When K3Bi3MnSe8 [R-3m] is calculated with r²SCAN+rVV10, the mean K Bader volume is 22.0 Å³, the mean Bi Bader volume is 24.2 Å³, the mean Mn Bader volume is 11.0 Å³ and the mean Se Bader volume is 35.8 Å³.
We ran r2SCAN on intermetallic BaMg5Cu2 [Immm, orthorhombic] and found that its mean Ba Bader volume is 30.6 Å³, its mean Mg Bader volume is 13.2 Å³ and its mean Cu Bader volume is 46.5 Å³.
When cesium plutonium zirconium selenide (Cs3Pu2ZrSe6) [C2/m, monoclinic] is calculated with r²SCAN+rVV10, the mean Cs Bader volume is 36.7 Å³, the mean Pu Bader volume is 22.4 Å³, the mean Zr Bader volume is 14.6 Å³ and the mean Se Bader volume is 35.6 Å³.
When intermetallic HgTl2Pb2 [I4/mmm, tetragonal] is calculated with r2SCAN, the mean Hg Bader volume is 28.7 Å³, the mean Tl Bader volume is 29.1 Å³ and the mean Pb Bader volume is 31.2 Å³.
When Hg3Br5F [P-1] is calculated with r²SCAN+rVV10, the mean Hg Bader volume is 23.6 Å³, the mean Br Bader volume is 35.7 Å³ and the mean F Bader volume is 16.0 Å³.
When intermetallic WRh6Zn5 [Cmmm, orthorhombic] is calculated with r2SCAN, the mean W Bader volume is 13.1 Å³, the mean Rh Bader volume is 16.2 Å³ and the mean Zn Bader volume is 10.6 Å³.
We ran r2SCAN on Ac3O4I [P4/mmm] and found that its mean Ac Bader volume is 24.2 Å³, its mean O Bader volume is 16.0 Å³ and its mean I Bader volume is 49.4 Å³.
When barium nickel nitride (BaNiN) [P4/mmm, tetragonal] is calculated with r2SCAN, the mean Ba Bader volume is 25.2 Å³, the mean Ni Bader volume is 19.1 Å³ and the mean N Bader volume is 14.1 Å³.
When Cs3Rb2TlBr6 [C2/m] is calculated with r²SCAN+rVV10, the mean Cs Bader volume is 40.4 Å³, the mean Rb Bader volume is 29.7 Å³, the mean Tl Bader volume is 35.1 Å³ and the mean Br Bader volume is 47.0 Å³.
When BT2 (BaTi2O5) [Pnma, orthorhombic] is calculated with r2SCAN, the mean Ba Bader volume is 23.3 Å³, the mean Ti Bader volume is 7.4 Å³ and the mean O Bader volume is 14.4 Å³.
When magnesium bismuth hydride (Mg2BiH) [Pnma, orthorhombic] is calculated with r2SCAN, the mean Mg Bader volume is 7.1 Å³, the mean Bi Bader volume is 53.2 Å³ and the mean H Bader volume is 12.9 Å³.
When calcium manganese gallium oxide (CaMn3Ga4O12) [Im-3, cubic] is calculated with r²SCAN+U, the mean Ca Bader volume is 11.3 Å³, the mean Mn Bader volume is 8.6 Å³, the mean Ga Bader volume is 6.7 Å³ and the mean O Bader volume is 11.3 Å³.
When potassium magnesium vanadium oxide (K2MgV2O7) [P42/mnm, tetragonal] is calculated with r2SCAN, the mean K Bader volume is 19.9 Å³, the mean Mg Bader volume is 5.3 Å³, the mean V Bader volume is 7.7 Å³ and the mean O Bader volume is 19.2 Å³.
When titanium vanadium phosphide (TiVP2) [P-3m1, trigonal] is calculated with r2SCAN, the mean Ti Bader volume is 9.5 Å³, the mean V Bader volume is 9.9 Å³ and the mean P Bader volume is 20.5 Å³.
We ran r2SCAN on sodium copper selenide (NaCu6Se4) [R-3m, rhombohedral] and found that its mean Na Bader volume is 9.3 Å³, its mean Cu Bader volume is 14.0 Å³ and its mean Se Bader volume is 25.3 Å³.
We ran r2SCAN on antiperovskite Ca3BiN [Pm-3m, cubic] and found that its mean Ca Bader volume is 14.3 Å³, its mean Bi Bader volume is 53.1 Å³ and its mean N Bader volume is 20.5 Å³.
When intermetallic V6MoCr5 [Cmmm, orthorhombic] is calculated with r2SCAN, the mean V Bader volume is 11.4 Å³, the mean Mo Bader volume is 18.3 Å³ and the mean Cr Bader volume is 13.9 Å³.
We ran r2SCAN on V4SiSe4S4 [F-43m] and found that its mean V Bader volume is 9.8 Å³, its mean Si Bader volume is 9.6 Å³, its mean Se Bader volume is 27.0 Å³ and its mean S Bader volume is 24.7 Å³.
We ran r2SCAN on titanium platinum silicide (Ti3Pt2Si3) [Cmcm, orthorhombic] and found that its mean Ti Bader volume is 10.8 Å³, its mean Pt Bader volume is 22.4 Å³ and its mean Si Bader volume is 14.4 Å³.
We ran r²SCAN+U on Li4Cu3Mn(PO4)4 [Pm, monoclinic] and found that its mean Li Bader volume is 3.2 Å³, its mean Cu Bader volume is 9.5 Å³, its mean Mn Bader volume is 10.0 Å³, its mean P Bader volume is 2.8 Å³ and its mean O Bader volume is 13.9 Å³.
When yttrium germanide (YGe2) [Cmmm, orthorhombic] is calculated with r2SCAN, the mean Y Bader volume is 16.1 Å³ and the mean Ge Bader volume is 24.0 Å³.
We ran r2SCAN on strontium nickel arsenide (Sr3Ni2As3) [Cmcm, orthorhombic] and found that its mean Sr Bader volume is 19.3 Å³, its mean Ni Bader volume is 18.7 Å³ and its mean As Bader volume is 29.6 Å³.
When C16H18FNO2 [C2, monoclinic] is calculated with r²SCAN+rVV10, the mean C Bader volume is 10.4 Å³, the mean H Bader volume is 6.0 Å³, the mean O Bader volume is 17.8 Å³, the mean N Bader volume is 13.4 Å³ and the mean F Bader volume is 16.0 Å³.
When intermetallic Cu2PtGa [F-43m, cubic] is calculated with r2SCAN, the mean Cu Bader volume is 11.2 Å³, the mean Pt Bader volume is 19.1 Å³ and the mean Ga Bader volume is 11.4 Å³.